First-principles data

Formula; Space group; System; Method; Remark; Result
CsK2AsO4; I-42m; at 5 GPa; r²SCAN; -; "lowest zone-center optical phonon frequency (negative if imaginary) 53.35 cm-1; mean high-frequency relative permittivity 2.676; zero-frequency electronic refractive index (directional average) 1.636; birefringence (n_e − n_o) -0.002"
P41212 TeO2(110) on F-43m AlP(111)A; -; -; r²SCAN+rVV10 with HSE06 band edges; -; "valence-band edge of TeO2 above that of AlP -1.35 eV; conduction-band edge of TeO2 above that of AlP 0.51 eV"
Cs2PbZn2Te4; C2/m; -; PBEsol; doubtful; average electron effective mass 0.35 mₑ
In7Ga2Sn2; C2/m; -; r²SCAN; -; "optical dielectric constant (real part, 633 nm) -41; ε″(633 nm) 20"
Sr2SnH8; C2/m; +1% biaxial strain in the (001) plane; PET-OMAD-S (machine-learned potential); -; "strain energy per atom 0.522 meV atom⁻¹; ⟨σ_∥⟩ (tension positive) 0.560 GPa"
Ir(111)/wurtzite-type ZnO(10−10); -; -; r²SCAN+rVV10; this method failed a lab check: a work of adhesion's change between two substrates; "work of separation 1.70 J/m^2; work of adhesion (limited to the metal's work of cohesion) 1.70 J/m^2; contact angle 115 degrees"
La6RuSn2(10-10) surface; P-62m; 21.8 Å film; PBEsol; -; surface energy γ 0.95 J/m^2
In3AsS6; C2/m; -; r²SCAN+rVV10; -; "mass per unit volume 4.59 g/cm3; energy above the convex hull of competing phases 22 meV atom⁻¹; cohesion energy 3.55 eV/atom"
YCrO4; I4122; -; r²SCAN+U; -; "Y 4d orbital occupancy per atom 1.1; occupied Y 4d band center relative to the valence band maximum -4.61 eV; Cr 3d orbital occupancy per atom 3.9; occupied Cr 3d band center relative to the valence band maximum -4.97 eV; O 2p orbital occupancy per atom 4.8; occupied O 2p band center relative to the valence band maximum -4.06 eV"
ZrAu4In; Cmmm; -; r²SCAN; -; "unscreened Drude ħω_p 4.05 eV; smallest eigenvalue of the unscreened plasma frequency tensor 3.56 eV; lowest plasmon energy 11.54 eV; solar-weighted absorptance of an optically thick sample 44 %; visible light transmission (VLT) through a 10 nm film 17 %; width of the photon-energy range with hyperbolic dispersion 0.00 eV"
B1 manganese(II) oxide; -; -; HSE06; not the ground state; net magnetic moment μ 2.49 μB/atom
Rb2CdF2I2; I4/mmm; -1% biaxial strain in the (001) plane; PBEsol; -; "lowest zone-center optical phonon frequency (negative if imaginary) 36.60 cm-1; mean high-frequency relative permittivity 3.452; zero-frequency electronic refractive index (directional average) 1.858; birefringence (n_e − n_o) 0.155"
Sr10FeRu4O20; I4/m; -; r²SCAN+U; -; V/N 13.7 A^3/atom
RbLiWO4; Cc; -; r²SCAN; -; E_coh (SOC) 5.44 eV/atom
Ag2HgGeTe2S2; C2; Sb on the Ge site, in the growth that favours it most; r²SCAN+rVV10 with HSE06 band edges; further charges may be stable; formation energy with the Fermi level at midgap 0.56 eV
Ba4TiN4; P-1; Si on the N site, site 2i at 0.08 0.64 0.14, in equilibrium with the phases into which the crystal would decompose; r²SCAN with HSE06 band edges; -; "E_f(q = +2, E_F = E_VBM) 3.81 eV; E_f(q = +1, E_F = E_VBM) 4.52 eV; E_f(q = 0, E_F = E_VBM) 5.37 eV; E_f(q = -1, E_F = E_VBM) 6.21 eV"